First-principles data

[r²SCAN] IrZr5C3 [P4/mmm, #123]: total magnetic moment per formula unit = 0.00 μB
[MS-PBEl] TiKF2Cl2 [P4/mmm, #123] (remark: another spin order may be lower): total magnetic moment per formula unit = 1.00 μB
[r²SCAN] Co5LaAs3 [Cmcm, #63]: total magnetic moment per formula unit = 5.19 μB
[r²SCAN] Fe4CoSi [P4/mmm]: total magnetic moment per formula unit = 0.00 μB
[LDA+SOC] VNb3Te8 [R-3m, #166] (remark: not the ground state): total magnetic moment per formula unit = 1.63 μB
[PBE+U] Mn2ScSr4O9 [Fmm2, #42] (remark: another spin order may be lower): total magnetic moment per formula unit = 7.01 μB
[r²SCAN] TiMg3LaKSb2TeO15 [P-3, #147]: total magnetic moment per formula unit = 0.00 μB
[GGA-PBE] ThO [Fm-3m]: total magnetic moment per formula unit = 0.00 μB
[GGA-PBEsol] Nb2CrN3 [I4/mmm, #139] (remark: not the ground state): total magnetic moment per formula unit = 2.73 μB
[r²SCAN] InIrGd [P-62m, #189]: total magnetic moment per formula unit = 0.00 μB
[optB86b-vdW] Ge2Si2Te3 [R-3m, #166]: total magnetic moment per formula unit = 0.00 μB
[LDA] HfCrCN [P4/mmm, #123] (remark: another spin order may be lower): total magnetic moment per formula unit = 1.84 μB
[optB88-vdW] Ni12Pt2MoCr [Cmmm, #65] (remark: another spin order may be lower): total magnetic moment per formula unit = 1.10 μB
[r²SCAN] Re2W7B4C7 [Pmm2, #25]: total magnetic moment per formula unit = 0.00 μB
[rev-vdW-DF2] YCBr [C2/m]: total magnetic moment per formula unit = 0.00 μB
[r²SCAN] Ta24ScAs16S16 [Pm, #6]: total magnetic moment per formula unit = 0.00 μB
[GGA-PBE] Cs2PtS2 [Immm]: total magnetic moment per formula unit = 0.00 μB
[r²SCAN+rVV10] ZnMn4S5 [P3m1]: total magnetic moment per formula unit = 0.00 μB
[r²SCAN] Pd6CeO8 [Fm-3m, #225]: total magnetic moment per formula unit = 0.00 μB
[r²SCAN] ZnCdAsBr [Pmma, #51]: total magnetic moment per formula unit = 0.00 μB
[r²SCAN+U] Fe7Zn2O12 [I41/amd, #141]: total magnetic moment per formula unit = 26.00 μB
[r²SCAN] InNi4Sc [F-43m, #216]: total magnetic moment per formula unit = 0.00 μB
[GGA-PBEsol] MnSr3O [Pm-3m, #221] (remark: another spin order may be lower): total magnetic moment per formula unit = 4.14 μB
[r²SCAN] B2 MnNi: total magnetic moment per formula unit = 4.67 μB